[r²SCAN+rVV10] Tl3OsBr2Cl6 [No. 12]: formation energy per atom = -0.84 eV/atom
[r²SCAN] AlRhF6 [No. 148]: Bader volume averaged over Al sites = 3.0 Å³, Bader volume averaged over Rh sites = 11.7 Å³, Bader volume averaged over F sites = 12.3 Å³
[DD-RSH-CAM] 6H-ZnS [P63mc], S vacancy, site 2b at 1/3 2/3 0.29: (2+/0) charge transition level above the VBM = 1.96 eV, (2+/0) charge transition level below the CBM = 2.15 eV, acceptor ionization energy (0/-) = 3.66 eV, (0/-) charge transition level below the CBM = 0.45 eV, (-/2-) charge transition level above the VBM = 3.87 eV, (-/2-) charge transition level below the CBM = 0.24 eV
[r²SCAN] HgWO3F2 [No. 11]: E above hull = 0.0 meV per atom, cohesive energy = 4.72 eV/atom, theoretical density = 7.30 g/cm³, SOC-corrected formation energy = -2.034 eV/atom